[r²SCAN] Au₅In₂Bi₂ (P3̄m1) (remark: doubtful: it relaxed to a cell whose proportions differ from the given one's by over 8%): N(E) within ~0.2 eV of E_F = 0.380 states/eV per atom
[GGA-PBEsol] Ta2PtAl3 (R-3m): N(E) within ~0.2 eV of E_F = 0.436 states/eV per atom, arithmetic mean of the Voigt and Reuss shear moduli = 122.5 GPa, VRH Young's modulus = 302.9 GPa, C11 = 335.9 GPa, C12 = 97.33 GPa, C13 = 117.3 GPa
[r²SCAN] Pt₂B (Fddd), (010) face, 8.6 Å thick (remark: doubtful): N(E) within ~0.2 eV of E_F = 0.324 states/eV per atom
[r²SCAN] Mg₂PdSn₂ (I4₁/amd), (001) face, 19.6 Å thick: N(E) within ~0.2 eV of E_F = 0.316 states/eV per atom
[r²SCAN] InBiO₂ (P6₃/mmc), (112̄0) in-plane biaxial strain of -2.4%: N(E) within ~0.2 eV of E_F = 0.133 states/eV per atom, mean biaxial stress (tension positive) = -5.272 GPa
[OFR2] V₂WNb₂ (R3̄m): N(E) within ~0.2 eV of E_F = 1.316 states/eV per atom
[HSE06] Hf₆CO₂ (P3̄1m): N(E) within ~0.2 eV of E_F = 0.542 states/eV per atom, arithmetic mean of the Voigt and Reuss shear moduli = 77.31 GPa, VRH Young's modulus = 202.7 GPa, C11 = 305.5 GPa, C12 = 118.5 GPa, C13 = 110.4 GPa
[r²SCAN] Y₂Ga₂Se (R3̄m): N(E) within ~0.2 eV of E_F = 0.215 states/eV per atom
[rVV10+SOC] PdGa₂S₄ (C2/m): N(E) within ~0.2 eV of E_F = 0.460 states/eV per atom
[LDA] Ni₅Al (Cmmm), ε_[001] = -1.5%, uniaxial: N(E) within ~0.2 eV of E_F = 1.190 states/eV per atom, spin polarization ratio near the Fermi energy = -42.86 %, highest spin magnetic moment among all atomic sites = 0.262 μB
[GGA-PBEsol] MgLaPd₂Ge₂, (101̄0)-cut slab, slab thickness of about 8 Å, indexed in the ordered cell, Pd atoms nearest the surface replaced with Ag (remark: doubtful): N(E) within ~0.2 eV of E_F = 0.647 states/eV per atom
[HSE06] TiTa₃C₂P₂ (P3m1): N(E) within ~0.2 eV of E_F = 0.210 states/eV per atom, arithmetic mean of the Voigt and Reuss shear moduli = 169.3 GPa, VRH Young's modulus = 413.7 GPa, C11 = 422.1 GPa, C12 = 124.5 GPa, C13 = 174.0 GPa
[GGA-PBEsol] Fe11Si (Cmmm), (010) surface, 11.8 Å film: N(E) within ~0.2 eV of E_F = 1.047 states/eV per atom, spin polarization ratio near the Fermi energy = 0.03 %, highest spin magnetic moment among all atomic sites = 2.440 μB
[WC] LaPtSi (I4₁md): N(E) within ~0.2 eV of E_F = 0.655 states/eV per atom
[LDA] diuranium trinitride (P3̄m1), (101̄1) face, 8.3 Å thick: N(E) within ~0.2 eV of E_F = 1.664 states/eV per atom, spin polarization ratio near the Fermi energy = 64.47 %, highest spin magnetic moment among all atomic sites = 1.131 μB
[HLE17] MoReS₃Se (P3m1): N(E) within ~0.2 eV of E_F = 0.658 states/eV per atom
[GGA-PBEsol] La₃Rh₂PtSn₃ (P6̄2m): N(E) within ~0.2 eV of E_F = 0.587 states/eV per atom, arithmetic mean of the Voigt and Reuss shear moduli = 43.85 GPa, VRH Young's modulus = 115.7 GPa, C11 = 153.3 GPa, C12 = 75.24 GPa, C13 = 83.82 GPa
[PBEsol+D3(BJ)] LaZnSi₂ (P2₁/m): N(E) within ~0.2 eV of E_F = 0.364 states/eV per atom
[GGA-PBEsol] TaRu₂Ge (I4/mmm), (100) face, 8.3 Å thick: N(E) within ~0.2 eV of E_F = 0.872 states/eV per atom
[r²SCAN+rVV10] TiAuZnIn (F4̄3m): N(E) within ~0.2 eV of E_F = 0.724 states/eV per atom, average electron speed at the Fermi level = 2.713 10⁵ m/s
[r²SCAN] A15 Mo3Al (Pm-3n), +1% uniaxial strain along [111]: N(E) within ~0.2 eV of E_F = 0.448 states/eV per atom, strain energy per atom = 1.281 meV/atom, uniaxial stress σ (positive in tension) = 2.832 GPa
[LDA] AgAl, (100) film, about 9 Å thick ({110} on the underlying cubic axes), with In for the outermost Al (remark: doubtful): N(E) within ~0.2 eV of E_F = 0.370 states/eV per atom
[GGA-PBEsol] L12 TiRh₃, (111) face, 11.0 Å thick: N(E) within ~0.2 eV of E_F = 1.030 states/eV per atom
[LDA] SnWS₄ (P6̄m2): N(E) within ~0.2 eV of E_F = 0.088 states/eV per atom